DFT results

4H-Ag in P63/mmc by EAM (force field) => unit-cell volume (4 atoms) 68.41 Å³